Task: estimate the PET-OMat-S (machine-learned potential) result for Cd1 Hg2 Mg3 Se2 Te4 [P1].
Answer: compression modulus 37 GPa

Q: What does r2SCAN+rVV10 give for Bi1 Ge1 Rb1 S4 [P21/c]?
A: The compression modulus is 22 GPa.

Q: What does MACE-MPA-0 (machine-learned potential) give for MgYAu2 [P4/mmm]?
A: The compression modulus is 63 GPa.

Task: estimate the r²SCAN result for BaCaPb2Sn2 [R-3m].
Answer: compression modulus 34 GPa

Task: estimate the r²SCAN result for S4 Th6 Zn1 [Cmcm].
Answer: compression modulus 98 GPa

Task: estimate the r²SCAN result for In1 Rh5 Y4 [P4/mmm].
Answer: compression modulus 124 GPa

Task: estimate the PET-OMAD-S (machine-learned potential) result for Al1 As1 In2 P2 [I4/mmm].
Answer: compression modulus 81 GPa

Q: What does r2SCAN+rVV10 give for Mo2Te3Se [P3m1]?
A: The compression modulus is 42 GPa.

Q: What does r2SCAN+rVV10 give for In3 Se1 [R-3m]?
A: The compression modulus is 42 GPa.

Task: estimate the r²SCAN result for Ir1 La2 Ni1 [P21/m].
Answer: compression modulus 72 GPa

Task: estimate the r2SCAN+rVV10 result for C14H26AuF6N10Ni2O4P [P-1].
Answer: compression modulus 17 GPa

Q: What does r²SCAN give for Nb1 Ti1 Zn6 [P4/mmm]?
A: The compression modulus is 120 GPa.